SrRh2As2 (space group I4/mmm) | HSE | volume of the unit cell: 196.5 Å³ | number of formula units Z: 2
K3PO4 (space group Pmmn) | GGA-PBE | volume of the unit cell (Z = 2): 281.1 Å³ | volume per atom: 17.57 Å³
MnNiCl2I2 (space group Cm) | rev-vdW-DF2 | volume of the unit cell (Z = 2): 308.7 Å³
Na2HgSiSe4 (space group I-42m) | r²SCAN+rVV10 | volume of the unit cell: 376.8 Å³ | number of formula units Z: 2
hcp aluminium (space group P6_3/mmc) | PET-OMAD-S (machine-learned potential) | volume of the unit cell: 32.57 Å³ | number of atoms in the cell: 2
WReTe4 (space group R3m) | rVV10 | volume of the unit cell (hexagonal axes): 486.9 Å³ | number of formula units Z: 3
LaCuO3 (space group Pnma) | r²SCAN | volume of the unit cell: 252.2 Å³ | number of atoms in the cell: 20
Ni2GeSi (space group P2_1/m) | GGA-PBE | volume of the unit cell: 103.9 Å³ | number of formula units Z: 2
Ta3W2Mo (space group P3m1) | r²SCAN | volume of the unit cell: 100.4 Å³ | number of formula units Z: 1 | volume per atom: 16.74 Å³
GdCuGa2 (space group Cmmm) | GGA-PBE | volume of the unit cell: 306.1 Å³ | number of formula units Z: 4
MgSn2Se3 (space group Immm) | SOGGA | volume of the unit cell (12 atoms): 291.6 Å³
ThOI2 (space group R3m) | rev-vdW-DF2 | volume of the unit cell (hexagonal axes): 344.3 Å³ | number of atoms in the cell: 12